C1 La2 O5 [#40], hole transport
functional: r2SCAN+SOC
Seebeck coefficient at 900 K (doping 1e+18 per cm³): 795 μV/K
Seebeck coefficient at 900 K (doping 1e+19 per cm³): 597 μV/K
Seebeck coefficient at 900 K (doping 1e+20 per cm³): 399 μV/K
Seebeck coefficient at 900 K (doping 1e+21 per cm³): 204 μV/K

Cs2 Dy1 Er1 Se4 [#164]
functional: r2SCAN+rVV10
remark: 4f levels left out
energy above hull: 0.0 meV/atom
density: 6.03 g/cm³

Bi1 Ga4 P3 [#160]
functional: r2SCAN
density of states within about 0.2 eV of the Fermi level: 0.104 states/eV per atom

LiN3 [C2/m], holes
functional: r2SCAN+SOC
Seebeck coefficient at 300 K (doping 1e+18 per cm³): 643 μV/K
Seebeck coefficient at 300 K (doping 1e+19 per cm³): 445 μV/K
Seebeck coefficient at 300 K (doping 1e+20 per cm³): 250 μV/K
Seebeck coefficient at 300 K (doping 1e+21 per cm³): 91 μV/K